Computed values

When holes in Ga2SiTe [I-42d] is calculated with HSE06 + spin-orbit coupling, the highest power factor normalised by the relaxation time at 300 K with a Seebeck coefficient of magnitude no less than 100 microvolts per K is 5.7 ×10¹⁰ W/(m K² s), the highest power factor normalised by the relaxation time at 600 K with a Seebeck coefficient of magnitude no less than 100 microvolts per K is 22 ×10¹⁰ W/(m K² s) and the highest power factor normalised by the relaxation time at 900 K with a Seebeck coefficient of magnitude no less than 100 microvolts per K is 51 ×10¹⁰ W/(m K² s). We ran r²SCAN on orthorhombic Ni3Si [Pmmn] and found that its stiffness matrix element C44 is 82.9 GPa, its stiffness matrix element C55 is 3.2 GPa and its stiffness matrix element C66 is 84.3 GPa. When Li2Pb9(P4O13)2(P2O7)2 [P-1] is calculated with r²SCAN, the average Bader charge of Li is 0.91 e, the average Bader charge of Pb is 1.56 e, the average Bader charge of P is 3.86 e and the average Bader charge of O is -1.55 e. When CrPd8 [I4/mmm] is calculated with PBEsol+DMFT (remark: not the ground state), the largest screened d-shell local moment in the paramagnetic phase is 4.068 μB and the max. instantaneous d moment is 4.199 μB. We ran r2SCAN+rVV10 on monoclinic C8H5NO6 [C2/c] and found that its mean Bader atomic volume of carbon is 9.2 Å³, its mean Bader atomic volume of hydrogen is 4.1 Å³, its mean Bader atomic volume of oxygen is 15.7 Å³ and its mean Bader atomic volume of nitrogen is 5.7 Å³. We ran optB88-vdW on the (100) face of tetragonal LaTaGe [P4/nmm] (8.1 Å film) (remark: doubtful: it includes the strain energy of another functional's geometry) and found that its surface energy σ is 1.62 J/m². When the (100) face of orthorhombic Cu2SiSe3 [Cmc21] (top layer CuSe, then SiSe) is calculated with r²SCAN, the mean tensile surface stress (τ11 + τ22)/2 is -0.1 N/m. When hexagonal TiNiCuAl [P63mc] is calculated with HSE, the ΔHf is -0.41 eV per atom. When a random alloy of Mo0.359W0.641S2 [R3m] is calculated with HSE, the band gap from the valence band maximum to the conduction band edge near k = (0.18, 0.18, 0) is 1.56 eV. We ran r2SCAN+rVV10, from the Fermi surface on orthorhombic YTe2S [Cmcm] and found that its directionally averaged Drude plasma energy is 6.75 eV. We ran r²SCAN on monoclinic ZnB2O4 [C2/c] (at 600 K) and found that its third- to second-order force ratio F3/F2 in percent at classical thermal displacements is 15, its percentage contribution of four-phonon processes to the scattering of heat-carrying phonons is 19 and its percentage of κ_lat carried by phonon coherences is 19. We ran r²SCAN on Cs3AmSb2O6 [P-3m1] and found that its effective DOS Nv (T = 300 K) is 8.2e+20 per cm³, its E(VB) − E(VB−1) in the spin channel of the valence-band maximum is 0.00 eV and its energy separation between the spin-up and spin-down valence-band maxima is 1.58 eV.